DFT results

## tetragonal Cd2Au2InSn [P-4m2]
MS-PBEl results
density of states within about 0.4 eV of the Fermi level: 0.347 states/eV per atom

## MnCu4ZnGa2 [P4/mmm]
HISS results
density of states within about 0.4 eV of the Fermi level: 0.198 states/eV per atom
spin polarisation near the Fermi level: -5.47 %
largest spin moment on one atom: 4.265 μB

## WTi2O6 [C222], Nb substituting for W, 1 in 4
PBEsol results
density of states within about 0.4 eV of the Fermi level: 0.512 states/eV per atom
spin polarisation near the Fermi level: 7.51 %
net spin moment of the cell: 3.86 μB
largest spin moment on one atom: 0.297 μB

## tetragonal BaAg3Sn [I4mm]
HSE06 results
density of states within about 0.4 eV of the Fermi level: 0.336 states/eV per atom